Computed values

CdInO(AsO4) (C2/c) | r2SCAN meta-GGA | ⟨q_Bader⟩(Cd) 1.38 e | ⟨q_Bader⟩(In) 2.03 e | ⟨q_Bader⟩(As) 2.80 e | ⟨q_Bader⟩(O) -1.24 e
Y₄Ni₂InGe₄ (yttrium nickel indium germanide) (C2/m) | r2SCAN meta-GGA | ⟨q_Bader⟩(Y) 1.61 e | ⟨q_Bader⟩(Ni) -0.61 e | ⟨q_Bader⟩(In) -0.60 e | ⟨q_Bader⟩(Ge) -1.15 e
Rb₂SrNpTe₄ (rubidium strontium neptunium telluride) (P2/m) | r²SCAN+rVV10 | ⟨q_Bader⟩(Rb) 0.78 e | ⟨q_Bader⟩(Sr) 1.47 e | ⟨q_Bader⟩(Np) 1.76 e | ⟨q_Bader⟩(Te) -1.20 e
intermetallic Pd₃Ga₂Al₈ (Cmmm) | r2SCAN meta-GGA | ⟨q_Bader⟩(Pd) -2.60 e | ⟨q_Bader⟩(Ga) -2.29 e | ⟨q_Bader⟩(Al) 1.55 e
Sr2MgAg3Al4 (P-4m2) | r2SCAN meta-GGA | ⟨q_Bader⟩(Sr) 1.36 e | ⟨q_Bader⟩(Mg) 1.38 e | ⟨q_Bader⟩(Ag) -1.73 e | ⟨q_Bader⟩(Al) 0.27 e
SnKAsS₅ (Pbam) | r²SCAN+rVV10 | ⟨q_Bader⟩(K) 0.85 e | ⟨q_Bader⟩(Sn) 1.63 e | ⟨q_Bader⟩(As) 0.87 e | ⟨q_Bader⟩(S) -0.67 e
Ca2La3YTe6 (C2/m) | r²SCAN+rVV10 | ⟨q_Bader⟩(Ca) 1.42 e | ⟨q_Bader⟩(La) 1.49 e | ⟨q_Bader⟩(Y) 1.71 e | ⟨q_Bader⟩(Te) -1.51 e
intermetallic Mg₂In₈Al (P4/mmm) | r2SCAN meta-GGA | ⟨q_Bader⟩(Mg) 1.43 e | ⟨q_Bader⟩(In) -0.41 e | ⟨q_Bader⟩(Al) 0.44 e
MgRhGe₄ (magnesium rhodium germanide) (I4/mcm) | r2SCAN meta-GGA | ⟨q_Bader⟩(Mg) 1.62 e | ⟨q_Bader⟩(Rh) -0.91 e | ⟨q_Bader⟩(Ge) -0.18 e
Ge₂Sb₂Te₅ (Cm) | r²SCAN+rVV10 | ⟨q_Bader⟩(Ge) 0.40 e | ⟨q_Bader⟩(Sb) 0.57 e | ⟨q_Bader⟩(Te) -0.39 e
K₂YAcSe₄ (potassium yttrium actinium selenide) (P2/m) | r²SCAN+rVV10 | ⟨q_Bader⟩(K) 0.80 e | ⟨q_Bader⟩(Y) 1.99 e | ⟨q_Bader⟩(Ac) 1.99 e | ⟨q_Bader⟩(Se) -1.40 e
K₂BiInS₄ (potassium bismuth indium sulfide) (P2/m) | r²SCAN+rVV10 | ⟨q_Bader⟩(K) 0.80 e | ⟨q_Bader⟩(Bi) 1.38 e | ⟨q_Bader⟩(In) 1.45 e | ⟨q_Bader⟩(S) -1.11 e
Ba3CuFe2O9 (C2/m) | r²SCAN+U | ⟨q_Bader⟩(Ba) 1.59 e | ⟨q_Bader⟩(Cu) 1.28 e | ⟨q_Bader⟩(Fe) 1.93 e | ⟨q_Bader⟩(O) -1.10 e
intermetallic LaPt₂Cu (R3̄m) | r2SCAN meta-GGA | ⟨q_Bader⟩(La) 1.57 e | ⟨q_Bader⟩(Pt) -0.84 e | ⟨q_Bader⟩(Cu) 0.11 e
intermetallic Mg₃Ru₂IrSn₃ (P6̄2m) | r2SCAN meta-GGA | ⟨q_Bader⟩(Mg) 1.58 e | ⟨q_Bader⟩(Ru) -1.18 e | ⟨q_Bader⟩(Ir) -2.33 e | ⟨q_Bader⟩(Sn) -0.02 e
IrPd2Al3 (P4/mmm) | r2SCAN meta-GGA | ⟨q_Bader⟩(Ir) -2.54 e | ⟨q_Bader⟩(Pd) -1.73 e | ⟨q_Bader⟩(Al) 2.00 e
intermetallic BaFe₂Al₉ (P6/mmm) | r2SCAN meta-GGA | ⟨q_Bader⟩(Ba) 1.18 e | ⟨q_Bader⟩(Fe) -4.91 e | ⟨q_Bader⟩(Al) 0.96 e
inverse Heusler CoFe₂Ti | r2SCAN meta-GGA | ⟨q_Bader⟩(Ti) 1.33 e | ⟨q_Bader⟩(Fe) -0.31 e | ⟨q_Bader⟩(Co) -0.71 e
Gd₃ReO₈ (gadolinium rhenium oxide) (P2₁/c) | r2SCAN meta-GGA | ⟨q_Bader⟩(Gd) 2.19 e | ⟨q_Bader⟩(Re) 3.11 e | ⟨q_Bader⟩(O) -1.21 e
PtBi₂Se (platinum bismuth selenide) (R3̄m) | r²SCAN+rVV10 | ⟨q_Bader⟩(Pt) -0.94 e | ⟨q_Bader⟩(Bi) 0.82 e | ⟨q_Bader⟩(Se) -0.70 e
C₄H₄Li₂O₆ (Cc) | r²SCAN+rVV10 | ⟨q_Bader⟩(Li) 0.91 e | ⟨q_Bader⟩(H) 0.36 e | ⟨q_Bader⟩(C) 1.13 e | ⟨q_Bader⟩(O) -1.30 e
K₂PtH₄ (potassium platinum hydride) (P4₂/mnm) | r2SCAN meta-GGA | ⟨q_Bader⟩(K) 0.82 e | ⟨q_Bader⟩(Pt) -0.25 e | ⟨q_Bader⟩(H) -0.35 e
Li₄SrYb₂P₄ (lithium strontium ytterbium phosphide) (Immm) | r2SCAN meta-GGA | ⟨q_Bader⟩(Li) 0.85 e | ⟨q_Bader⟩(Sr) 1.36 e | ⟨q_Bader⟩(Yb) 1.43 e | ⟨q_Bader⟩(P) -1.91 e
RbSbBrF₃ (P1̄) | r2SCAN meta-GGA | ⟨q_Bader⟩(Rb) 0.91 e | ⟨q_Bader⟩(Sb) 2.06 e | ⟨q_Bader⟩(Br) -0.68 e | ⟨q_Bader⟩(F) -0.77 e
Sc₂Ni₂Rh₄B (scandium nickel rhodium boride) (I4/mmm) | r2SCAN meta-GGA | ⟨q_Bader⟩(Sc) 1.62 e | ⟨q_Bader⟩(Ni) -0.18 e | ⟨q_Bader⟩(Rh) -0.72 e | ⟨q_Bader⟩(B) 0.00 e
Ti₃PdC (titanium palladium carbide) (Imma) | r2SCAN meta-GGA | ⟨q_Bader⟩(Ti) 1.47 e | ⟨q_Bader⟩(Pd) -2.17 e | ⟨q_Bader⟩(C) -2.24 e
intermetallic Sr₃Cu₂Zn₄ (C2/m) | r2SCAN meta-GGA | ⟨q_Bader⟩(Sr) 1.31 e | ⟨q_Bader⟩(Cu) -0.75 e | ⟨q_Bader⟩(Zn) -0.61 e
PtAgSn2 (P-3m1) | r2SCAN meta-GGA | ⟨q_Bader⟩(Pt) -1.13 e | ⟨q_Bader⟩(Ag) -0.14 e | ⟨q_Bader⟩(Sn) 0.63 e
BaPbSnCl6 (P42nm) | r²SCAN+rVV10 | ⟨q_Bader⟩(Ba) 1.63 e | ⟨q_Bader⟩(Pb) 1.36 e | ⟨q_Bader⟩(Sn) 1.38 e | ⟨q_Bader⟩(Cl) -0.73 e
intermetallic La₃Ir₂Pd₂Sn₄ (Immm) | r2SCAN meta-GGA | ⟨q_Bader⟩(La) 1.59 e | ⟨q_Bader⟩(Ir) -1.08 e | ⟨q_Bader⟩(Pd) -1.04 e | ⟨q_Bader⟩(Sn) -0.13 e
Lu₃NbO₇ (lutetium niobium oxide) (P1̄) | r2SCAN meta-GGA | ⟨q_Bader⟩(Lu) 2.22 e | ⟨q_Bader⟩(Nb) 2.91 e | ⟨q_Bader⟩(O) -1.37 e
CsBeCrSe₃ (cesium beryllium chromium selenide) (Cmcm) | r²SCAN+rVV10 | ⟨q_Bader⟩(Cs) 0.80 e | ⟨q_Bader⟩(Be) 1.63 e | ⟨q_Bader⟩(Cr) 1.29 e | ⟨q_Bader⟩(Se) -1.24 e